Calculations on orthorhombic Al$_{6}$Ir$_{5}$ (Immm, No. 71) with r2SCAN yield an elastic stiffness C11 of 391 GPa, an elastic stiffness C12 of 133 GPa, an elastic stiffness C13 of 121 GPa, an elastic stiffness C22 of 420 GPa, an elastic stiffness C23 of 131 GPa and an elastic stiffness C33 of 363 GPa.

Calculations on MnSbO4 (Cmmm) with r²SCAN+U yield an elastic stiffness C11 of 480 GPa, an elastic stiffness C12 of 9.2 GPa, an elastic stiffness C13 of 130 GPa, an elastic stiffness C22 of 199 GPa, an elastic stiffness C23 of 96.1 GPa and an elastic stiffness C33 of 488 GPa.

Calculations on MgPdAu (Cmcm) with r2SCAN yield an elastic stiffness C11 of 149 GPa, an elastic stiffness C12 of 99.8 GPa, an elastic stiffness C13 of 96.6 GPa, an elastic stiffness C22 of 158 GPa, an elastic stiffness C23 of 102 GPa and an elastic stiffness C33 of 171 GPa.

Calculations on orthorhombic SnIn$_{3}$RhBa (Pmma, No. 51) with r2SCAN yield an elastic stiffness C44 of 35.1 GPa, an elastic stiffness C55 of 14.4 GPa and an elastic stiffness C66 of 35.8 GPa.

With r2SCAN, we obtain for Y3Cu2Ga4 (C2/m) an elastic stiffness C44 of 66.0 GPa, an elastic stiffness C55 of 44.3 GPa, an elastic stiffness C66 of 65.0 GPa, an elastic stiffness C15 of -19.7 GPa, an elastic stiffness C25 of 0.8 GPa and an elastic stiffness C35 of -20.2 GPa.

Calculations on rhombohedral Zn$_{2}$Ti$_{3}$Sc$_{2}$ (R3m, No. 160) with r2SCAN yield an elastic stiffness C11 of 156 GPa, an elastic stiffness C12 of 67.7 GPa, an elastic stiffness C13 of 44.3 GPa, an elastic stiffness C33 of 189 GPa, an elastic stiffness C44 of 43.7 GPa and an elastic stiffness C14 of 21.2 GPa.

With r2SCAN, we obtain for orthorhombic TiO(SO$_{4}$)·H$_{2}$O (P2$_{1}$2$_{1}$2$_{1}$, No. 19) an elastic stiffness C44 of 17.0 GPa, an elastic stiffness C55 of 24.8 GPa and an elastic stiffness C66 of 38.3 GPa.

With PBEsol+U, we obtain for rhombohedral VCrSc$_{2}$O$_{6}$ (R3, No. 146) an elastic stiffness C11 of 329 GPa, an elastic stiffness C12 of 174 GPa, an elastic stiffness C13 of 137 GPa, an elastic stiffness C33 of 263 GPa, an elastic stiffness C44 of 63.6 GPa and an elastic stiffness C14 of -1.9 GPa.